{"compound": "Sc₄Ru₂Cu intermetallic", "space_group": "R3̄m, #166", "method": "DFT-r2SCAN", "average volume per atom [Å3/atom]": 18.4}
{"compound": "Y₄PdTe₂Se", "space_group": "P2/m, #10", "method": "r²SCAN+rVV10", "optical dielectric constant (real part, 633 nm)": 2.9, "ε2 at 633 nm": 5.7}
{"compound": "Ba₆Ga₂Bi intermetallic", "space_group": "Immm, #71", "method": "DFT-r2SCAN", "net magnetization [μ_B/atom]": 0.00}
{"compound": "La2Rh4Zn5In", "space_group": "Cmmm", "method": "DFT-HSE06", "E_f [eV atom⁻¹]": -0.64}
{"compound": "CrSbO5", "space_group": "C2/c", "system": "at 600 K", "method": "r²SCAN+U", "lattice thermal conductivity [W/(m K)]": 4.3, "phonon thermal conductivity of the isotopically pure crystal [W/(m K)]": 4.3, "κL at 100 nm grain size [W/(m K)]": 3.4, "thermal diffusivity due to phonons [mm²/s]": 1.6, "volumetric heat capacity at constant volume [MJ/(m³ K)]": 2.71, "anharmonic phonon line width in % of frequency (heat-capacity-weighted average)": 4.0}
{"compound": "monoclinic Cu₂SiS₃", "system": "vacancy on the Si sublattice", "method": "DFT-HSE06", "double acceptor level (-/2-) above Ev [eV]": 1.43, "double acceptor level (-/2-) below Ec [eV]": 1.03, "triple acceptor level (2-/3-) above Ev [eV]": 1.60, "triple acceptor level (2-/3-) below Ec [eV]": 0.86, "transition level (3-/4-) above Ev [eV]": 2.42, "transition level (3-/4-) below Ec [eV]": 0.04}
{"compound": "ScPd₂AgGa₂ intermetallic", "space_group": "P3̄m1, #164", "method": "PET-OMat-S (machine-learned potential)", "E_f [eV atom⁻¹]": -0.60}
{"compound": "NbMnCoPt", "space_group": "Pmmm", "method": "PET-OMat-S (machine-learned potential)", "E_f [eV atom⁻¹]": -0.32}